{"formula": "ErAuAl4Si2", "sg": "R-3m", "xc": "DFT-r2SCAN", "remark": "4f moments left out", "total spin moment per formula unit [μB]": 0.00}
{"formula": "NiCoF4", "sg": "Cmmm", "xc": "r2SCAN+U", "total spin moment per formula unit [μB]": 1.00}
{"formula": "NbW", "sg": "Cmme", "xc": "DFT-r2SCAN", "total spin moment per formula unit [μB]": 0.00}
{"formula": "RbMnAs", "sg": "P4/nmm", "xc": "rev-vdW-DF2", "total spin moment per formula unit [μB]": 0.00}
{"formula": "Li3AlF6", "sg": "Pna21", "xc": "DFT-r2SCAN", "total spin moment per formula unit [μB]": 0.00}
{"formula": "HfFeIrIn", "sg": "F-43m", "xc": "DFT-r2SCAN", "total spin moment per formula unit [μB]": 0.00}
{"formula": "Ca3EuBi2Sb4", "sg": "Cm", "xc": "DFT-HSE06", "remark": "another spin order may be lower", "total spin moment per formula unit [μB]": 6.94}
{"formula": "Mn2AlO2F3", "sg": "Cc", "xc": "r2SCAN+U", "total spin moment per formula unit [μB]": 0.00}
{"formula": "SrCaGa6", "sg": "Pmm2", "xc": "r2SCAN+rVV10", "total spin moment per formula unit [μB]": 0.00}
{"formula": "NaIn2As2", "sg": "C2/m", "xc": "r2SCAN+rVV10", "total spin moment per formula unit [μB]": 0.00}
{"formula": "Sn7Ge15IrSbO48", "sg": "P1", "xc": "r2SCANh", "total spin moment per formula unit [μB]": 0.00}
{"formula": "ZrSnS4", "sg": "P2/m", "xc": "DFT-PBE", "total spin moment per formula unit [μB]": 0.00}
{"formula": "K2PdH6", "sg": "Fm-3m", "xc": "r2SCAN+rVV10", "total spin moment per formula unit [μB]": 0.00}
{"formula": "Cs2PdCl2F3", "sg": "P4/mmm", "xc": "DFT-r2SCAN", "total spin moment per formula unit [μB]": 0.00}
{"formula": "Lu3TaNb2O12", "sg": "C2/c", "xc": "DFT-r2SCAN", "total spin moment per formula unit [μB]": 0.00}
{"formula": "Ag4Ni4Bi", "sg": "I4/mmm", "xc": "DFT-r2SCAN", "remark": "another spin order may be lower", "total spin moment per formula unit [μB]": 2.28}
{"formula": "Mo2O3", "sg": "Ia-3", "xc": "r2SCAN+U", "total spin moment per formula unit [μB]": 0.00}
{"formula": "FeVO3", "sg": "Pna21", "xc": "r2SCAN+U", "total spin moment per formula unit [μB]": 0.00}
{"formula": "Pb2ZnNpS5", "sg": "Cmc21", "xc": "DFT-r2SCAN", "total spin moment per formula unit [μB]": 3.00}
{"formula": "Hf3TiRu4", "sg": "Im-3m", "xc": "DFT-r2SCAN", "total spin moment per formula unit [μB]": 0.00}
{"formula": "ThZrPt2Sn2", "sg": "R3m", "xc": "DFT-r2SCAN", "total spin moment per formula unit [μB]": 0.00}
{"formula": "Cs2MgTiBr6", "sg": "P-3m1", "xc": "optB88-vdW", "remark": "another spin order may be lower", "total spin moment per formula unit [μB]": 2.0}
{"formula": "ScHg2Sn", "sg": "Cmcm", "xc": "r2SCAN+rVV10", "total spin moment per formula unit [μB]": 0.00}
{"formula": "Be2P2O7", "sg": "C2", "xc": "r2SCAN+rVV10", "total spin moment per formula unit [μB]": 0.00}